Simulation summary

Formula  Symmetry  Method  Result
tetragonal Mg₃Cu₄Ga  No. 139  DFT-r2SCAN  conventional cell volume 231.2 Å³; number of atoms in the cell 16; volume per atom 14.45 Å³
tetragonal YCuZnAl₂  No. 107  PET-MAD-S 1.6 (machine-learned potential)  conventional cell volume (Z = 2) 176.9 Å³; volume per atom 17.69 Å³
CaMo2O4  I41/amd  SOGGA11  conventional cell volume (28 atoms) 326.0 Å³
hexagonal niobium diboride  -  DFT-PBEsol  conventional cell volume (Z = 1) 27.28 Å³; volume per atom 9.094 Å³
trigonal SrYAgCl₆  No. 163  r2SCAN+rVV10  conventional cell volume (18 atoms) 506.5 Å³; volume per atom 28.14 Å³
CrVO4-type aluminium orthophosphate  -  DFT-r2SCAN  conventional cell volume (24 atoms) 230.7 Å³; volume per atom 9.612 Å³
cubic Sn₄Ge₃C  No. 215  DFT-PBEsol  conventional cell volume (8 atoms) 199.1 Å³
monoclinic GdThTe₆  No. 6  r2SCAN+rVV10  conventional cell volume 275.7 Å³; number of atoms in the cell 8; volume per atom 34.46 Å³
KMn2RhO6  P63/mcm  DFT-r2SCAN  conventional cell volume 279.4 Å³; number of atoms in the cell 20; volume per atom 13.97 Å³
PdCo2NiO4  P2/m  CHGNet 0.3.0 (machine-learned potential)  conventional cell volume (8 atoms) 83.70 Å³
Mn2Mo3O8  P63mc  r2SCAN+D4  conventional cell volume 293.8 Å³; number of atoms in the cell 26
orthorhombic ZrSnO₄  No. 29  DFT-r2SCAN  conventional cell volume (24 atoms) 292.3 Å³
In2Al3BN6  R3  DFT-r2SCAN  conventional cell volume (hexagonal axes) 417.7 Å³; number of atoms in the cell 36
monoclinic HfTi₃Si₂Ge₂  No. 6  DFT (LDA)  conventional cell volume 122.9 Å³; number of formula units Z 1
tetragonal CsAgBr₂I  No. 139  PET-OMAD-S (machine-learned potential)  conventional cell volume (Z = 4) 659.5 Å³; volume per atom 32.97 Å³
triclinic CH₂N₄  No. 1  HSE06+D3(BJ)  conventional cell volume 74.69 Å³; number of formula units Z 1; volume per atom 10.67 Å³
layered perovskite Sr₂VO₄  -  DFT-PBEsol  conventional cell volume 179.3 Å³; number of atoms in the cell 14; volume per atom 12.81 Å³
tetragonal CaY₂Sn₉  No. 123  DFT-r2SCAN  conventional cell volume 313.4 Å³; number of atoms in the cell 12
hexagonal GaSi₃C₃N  No. 186  DFT-r2SCAN  conventional cell volume 168.3 Å³; number of atoms in the cell 16; volume per atom 10.52 Å³
orthorhombic CsAuCuTe₂  No. 67  DFT-r2SCAN  conventional cell volume (Z = 4) 663.5 Å³
rhombohedral CdIn₂SnO₆  No. 148  DFT-r2SCAN  conventional cell volume (hexagonal axes, 30 atoms) 401.5 Å³; volume per atom 13.38 Å³
tetragonal Ta₄NiSi  No. 124  DFT-r2SCAN  conventional cell volume (Z = 2) 189.1 Å³
Pb2TeS  R-3m  MACE-MPA-0 (machine-learned potential)  conventional cell volume (hexagonal axes) 375.4 Å³; number of formula units Z 3
monoclinic HgInGaSe₂S₂  No. 5  DFT-r2SCAN  conventional cell volume (Z = 2) 362.3 Å³